La6IrO12 (R-3), +1% biaxial strain in the (0001) plane by HSE06 (remark: doubtful: the run may have ended in a false, metastable or unconverged electronic or spin state) => computed band gap 0.57 eV
Si₀.₅Ge₀.₅/Si(111) heterostructure with an interfacial Ge or Si atom replaced by Tl, 1.95×10¹⁴ per cm² by r2SCAN (remark: the alloy is an ordered stand-in) => energy relative to the main interface site (in place of Ge, in the second atomic layer of Si0.5Ge0.5) 0.03 eV, energy relative to the main interface site (in place of Si, in the second atomic layer of Si0.5Ge0.5) 0.00 eV, energy relative to the main interface site (in place of Ge, in the interior of Si0.5Ge0.5) 0.00 eV, energy relative to the main interface site (in place of Si, in the interior of Si0.5Ge0.5) -0.04 eV
rhombohedral In₃Ga₂AsSb₄ (R3m) by SG4 => volume 30.8 Å³ per atom
triclinic Hg₂H₂F₇ (P1̄) by r2SCAN+rVV10 => nearest neighbours (H–F) 1.04 Å, nearest neighbours (Hg–F) 2.10 Å
BiSbTe3 (Pmn21), sheet, 2 layers by HISS => surface ionization energy 5.27 eV
rhombohedral Ca₁₃Sc₆F₄₃ (R3) by r2SCAN => magnetisation 0.016 T
orthorhombic Al₂BP₃ (Imm2), (100) face, 7.2 Å film by r2SCAN => surface electron affinity 4.59 eV
rutile MnF₂ by MS2 => spin moment of Mn 4.20 μB [experiment: ordered moment = 5 μB (rutile, for Mn)]
rhombohedral Bi₂Te₃ (R3̄m) by r2SCAN+rVV10 and r2SCAN => mean longitudinal polar phonon 15 meV
tetragonal Mg₃Cu₄Sn (I4/mmm) by PBEsol+D3(BJ) (remark: doubtful: it includes the strain energy of another functional's geometry) => formation energy -0.10 eV per atom
rhombohedral ordered Hf₀.₇₅Zr₀.₂₅S₂ (R3̄m), +3.6% uniaxial strain along [1-100], other dimensions held by GLLB-SC => computed band gap 2.25 eV
monoclinic V₁₀CuAg (C2/m) by PET-MAD-S 1.6 (machine-learned potential) (remark: doubtful: the cell and its end members may not have kept one structure) => energy of mixing from V5Ag and V5Cu in the Cmmm structure 11.06 meV/atom